Computed values

Compound; Space group; Case; Theory; Remark; Result
Cs3AsTe3; R3m, no. 160; -; r2SCAN+rVV10; -; "crystallographic density Dx 4.65 g/cc; formation energy with respect to competing phases 40 meV atom⁻¹; cohesive energy 2.76 eV atom⁻¹"
ZnCuPt; Imm2, no. 44; -; r²SCAN; -; "number of electrons in occupied 5d states per Pt atom 9.3; barycentre of the filled part of the Pt 5d band referenced to the Fermi energy -3.32 eV; number of electrons in occupied 3d states per Cu atom 9.8; barycentre of the filled part of the Cu 3d band referenced to the Fermi energy -2.75 eV; number of electrons in occupied 3d states per Zn atom 10; barycentre of the filled part of the Zn 3d band referenced to the Fermi energy -7.49 eV"
hexagonal La2O3; P-3m1, no. 164; Sr–Sr complex (SrLa–SrLa); HSE; -; binding energy Eb (> 0 is attractive) for (Sr_La-Sr_La)^-2 formed from Sr_La^-1 + Sr_La^-1 -0.09 eV
MgTe2O5 (110) on top of InGaO3 (0001); -; -; r2SCAN+rVV10 with HSE06 band edges; -; "ΔEv (MgTe2O5 relative to InGaO3) 1.78 eV; ΔEc (MgTe2O5 relative to InGaO3) 1.75 eV"
rutile MgF2; P42/mnm; Cl on F's site; r2SCAN with HSE06 band edges; -; ZPL energy for electron capture by the +1 charge state 7.85 eV
Ga40O60 glass (at.%); -; Gd at the Ga position (GdGa); HSE; "this method failed its lab check; a learned potential made the glass"; standard deviation over sites of the +1/0 transition level above the valence band edge 0.33 eV
Fr2TlCoF6; Immm; -; r2SCAN+U; -; energy separation to the next valence band of the same spin 0.52 eV
I4/mmm Pt2Si(101) on Fm-3m CdF2(110); -; -; r2SCAN+rVV10 with HSE06 band edges; this method failed a lab check: a barrier's change between two metals on one substrate; "electron injection barrier 1.08 eV; hole injection barrier 4.14 eV"
Mo3Zn2O8; P63mc, no. 186; -; r2SCAN+U shifted to the HSE06 gap; -; "n⊥c (λ = 589 nm) 3.01; real part of the refractive index for E ∥ c at 589 nm 2.35"
MnFe2Co; I4/mmm; -; r²SCAN; -; formation energy per atom 0.0 eV atom⁻¹
CoTcZr2; Fm-3m, no. 225; -; r²SCAN; -; formation energy per atom -0.4 eV atom⁻¹
AgRh3; Cmmm, no. 65; in the unit cell of Pd3Ag; N12; -; "DOS near EF (about ±0.2 eV) 1.942 states/eV per atom; avg. Fermi velocity vF 2.747 10⁵ m/s"